Simulation summary

r2SCAN+rVV10 predicts that non-crystalline Al-Hf-Zr-O (cation ratio Al:Hf:Zr = 35:35:30) (remark: a learned potential made the glass) has a constant-volume specific heat (harmonic approximation, 500 K) of 0.480 J g⁻¹ K⁻¹ and a constant-volume specific heat (harmonic approximation, 600 K) of 0.498 J g⁻¹ K⁻¹.
r2SCAN+rVV10 predicts that K2NbI8 in C2/m, no. 12 has a magnetic moment on the niobium atom of 0.19 μB.